Calculations on Al(SH)S in Cmc21 with r2SCAN+rVV10 yield an electron mass (along a) of 0.22 m_e, an electron mass (along c) of 0.63 m_e and an electron mass (along b) of 1.1 m_e.

Calculations on C₂₈H₄₀Cl₄N₂Nb in #1 with r2SCAN+rVV10 yield an electron mass (at 4° from a) of 11 m_e.

With r2SCAN+rVV10, we obtain for Rb3PrSm2Se6 in C2/m an electron mass (along b) of 0.47 m_e, an electron mass (along a) of 0.47 m_e and an electron mass (normal to the ab plane) of 0.71 m_e.

With r2SCAN+U, we obtain for Fe₂GeO₅ in #63 an electron mass (along c) of 8.4 m_e, an electron mass (along b) of 9.1 m_e and an electron mass (along a) of 11 m_e.

With r2SCAN+rVV10, we obtain for InMgKCl₆ in #163 an electron mass (in the ab plane) of 0.91 m_e and an electron mass (along c) of 1.5 m_e.

With r²SCAN, we obtain for InBi₂YO₆ in #14 an electron mass (along b) of 0.61 m_e, an electron mass (at 3° from c) of 0.62 m_e and an electron mass (at 3° from the normal to the bc plane) of 4.7 m_e.

With r²SCAN, we obtain for AuSr₂O₂Cl in #166 an electron mass (in the ab plane) of 0.48 m_e and an electron mass (along c) of 19 m_e.

With r2SCAN+rVV10, we obtain for La₂HCl₃ in #12 an electron mass (along b) of 1.1 m_e, an electron mass (at 13° from the normal to the ab plane) of 2.0 m_e and an electron mass (at 13° from a) of 13 m_e.

Calculations on BaAgCs₂Br₅ in #36 with r2SCAN+rVV10 yield an electron mass (along a) of 0.31 m_e, an electron mass (along c) of 0.44 m_e and an electron mass (along b) of 0.56 m_e.

With r2SCAN+rVV10, we obtain for LuSI in Pmmn an electron mass (along a) of 0.35 m_e, an electron mass (along b) of 1.2 m_e and an electron mass (along c) of 2.0 m_e.

Calculations on Ag₂TmTbO₄ in #164 with r²SCAN yield an electron mass (in the ab plane) of 0.87 m_e and an electron mass (along c) of 0.37 m_e.

With r2SCAN+rVV10, we obtain for CoRb₅O₂Se in #123 an electron mass (in the ab plane) of 0.90 m_e and an electron mass (along c) of 1.3 m_e.

Calculations on PdAg₅F₈ in #82 with r²SCAN yield an electron mass (along c) of 6.6 m_e.

Calculations on tetragonal sodium orthophosphate with r²SCAN yield an electron mass (in the ab plane) of 0.52 m_e and an electron mass (along c) of 0.53 m_e.

Calculations on AcLa₂K₃S₆ in #12 with r2SCAN+rVV10 yield an electron mass (at 19° from c) of 0.69 m_e and an electron mass (across that direction) of 0.66 m_e.

With r²SCAN, we obtain for Nb₂RaO₆ in #14 an electron mass (at 4° from the normal to the bc plane) of 1.0 m_e, an electron mass (at 4° from c) of 3.1 m_e and an electron mass (along b) of 3.4 m_e.

With r2SCAN+U, we obtain for MoFe₃Sr₄O₁₂ in #123 an electron mass (in the ab plane) of 2.3 m_e and an electron mass (along c) of 0.45 m_e.

Calculations on C16H20MnN2O18 in P-1 with r2SCAN+U+rVV10 yield an electron mass (at 13° from the normal to the bc plane) of 9.6 m_e and an electron mass (at 16° from b) of 26 m_e.

With r²SCAN, we obtain for CsB₇O₁₂H₂ in #15 an electron mass (at 3° from a) of 0.51 m_e, an electron mass (along b) of 0.52 m_e and an electron mass (at 3° from the normal to the ab plane) of 0.69 m_e.

Calculations on MnCaSi₂O₆ in #15 with r2SCAN+U yield an electron mass (at 34° from c) of 0.42 m_e, an electron mass (along b) of 0.45 m_e and an electron mass (at 34° from the normal to the bc plane) of 0.47 m_e.

Calculations on FeAuBrCl3 in P1 with r2SCAN+U+rVV10 yield an electron mass (at 7° from a) of 7.5 m_e and an electron mass (at 19° from the normal to the ac plane) of 25 m_e.

Calculations on SmNdGeBr₂ in #156 with r2SCAN+rVV10 yield an electron mass (in the ab plane) of 0.21 m_e and an electron mass (along c) of 1.0 m_e.

Calculations on VPaIn₂O₈ in #65 with r²SCAN yield an electron mass (along c) of 1.2 m_e, an electron mass (along a) of 2.8 m_e and an electron mass (along b) of 3.8 m_e.

Calculations on Zn₂O₂F₄ in #12 with r2SCAN+rVV10 yield an electron mass (along a) of 3.0 m_e and an electron mass (along b) of 6.8 m_e.

Calculations on HfRb₂SeS₂ in #63 with r2SCAN+rVV10 yield an electron mass (along c) of 0.27 m_e, an electron mass (along a) of 2.1 m_e and an electron mass (along b) of 7.6 m_e.

With r2SCAN+rVV10, we obtain for C₁₅H₁₀BrNO₂ in #9 an electron mass (at 10° from [10−1]) of 5.3 m_e, an electron mass (at 26° from c) of 8.5 m_e and an electron mass (along b) of 11 m_e.

Calculations on Mg₃PN in #62 with r²SCAN yield an electron mass (along a) of 0.27 m_e, an electron mass (along c) of 0.30 m_e and an electron mass (along b) of 0.64 m_e.

With r2SCAN+U+rVV10, we obtain for FeMn₃Cl₈ in #12 an electron mass (along b) of 1.6 m_e.

Calculations on CdYNaF₆ in #143 with r²SCAN yield an electron mass (in the ab plane) of 0.64 m_e and an electron mass (along c) of 0.55 m_e.

Calculations on RbCeSiS4 in P21 with r2SCAN+rVV10 yield an electron mass (along b) of 19 m_e.

With r²SCAN, we obtain for KMgP3O9 in P-6c2 an electron mass (in the ab plane) of 0.52 m_e and an electron mass (along c) of 0.58 m_e.

Calculations on YHoRb₂Se₄ in #10 with r2SCAN+rVV10 yield an electron mass (along b) of 0.48 m_e, an electron mass (at 4° from a) of 0.49 m_e and an electron mass (at 4° from the normal to the ab plane) of 0.70 m_e.